DFT results

formula; symmetry; method; remark; magnetic moment [μB per formula unit]
VO(SO4); P4, tetragonal; r2SCAN+U; -; 1.00
WNi6Sn; P-3m1, trigonal; r²SCAN; -; 0.00
Sc3Co2Ge3; Cmcm, orthorhombic; r2SCAN+rVV10; -; 0.00
Zr2Pt7Au; Amm2, orthorhombic; GGA-PBEsol; -; 0.00
Mn2Ni4HgGe; R-3m; LDA; another spin order may be lower; 7.65
Mn3Ta2O8; I4_1/a, tetragonal; BLYP; in its own antiferromagnetic order; 0.00
LiMnV(PO4)2F2; P1, triclinic; r2SCAN+U; -; 0.00
As2Te2Se; R-3m; optB86b-vdW; -; 0.00
Ta2OsIr3Zn2; P42/nnm; r²SCAN; -; 0.00
Ni3Sn2; Pnma, orthorhombic; r²SCAN; -; 0.00
GdZnTl; P6_3/mmc, hexagonal; PBEsol+U; -; 7.45
L12 HfAl3; -; r²SCAN; -; 0.00
Na2NiAl10O17; R-3m, rhombohedral; r²SCAN; -; 0.00
CsTh2I5; P-1, triclinic; r2SCAN+rVV10; -; 0.00
CaCo2AlSi2; Cmmm, orthorhombic; r²SCAN; -; 0.00
La3Pt4Zn4; Immm, orthorhombic; GGA-PBE; -; 0.00
CaSn2N2; R-3m, rhombohedral; r2SCAN+rVV10; -; 0.00
GeH4; P-43m, cubic; r2SCAN+D4; -; 0.00
VSe2; P6_3mc, hexagonal; rVV10+SOC; another spin order may be lower; 0.75
U3Si2C2; I4/mmm, tetragonal; r²SCAN; -; 1.48
Sc8Co2Ru; C2/m; r²SCAN; -; 0.00
NiP; P6_3/mmc, hexagonal; r²SCAN; -; 0.00
CoIrCl6; F222; r2SCAN+rVV10; -; 0.00
LaGdN2; R-3m, rhombohedral; r²SCAN; -; 0.00
Y13C62; P-1; GGA-PBEsol; -; 0.00
CoPd4Ni2Au; P4mm, tetragonal; LDA; another spin order may be lower; 4.58
Nb4V3Mn11; P-3m1, trigonal; GGA-PBEsol; the magnetic order is undecided; 1.77
YZn11; I41/amd; r²SCAN; -; 0.00
Na5Cu3Ti4O12; C2/m, monoclinic; r2SCANh; -; 0.00
Li4SbVO6; C2, monoclinic; GGA-PBE; another spin order may be lower; 2.00
LaZrPt; P4/nmm, tetragonal; r²SCAN; -; 0.00
AgInTe2; R-3m, rhombohedral; r²SCAN; -; 0.00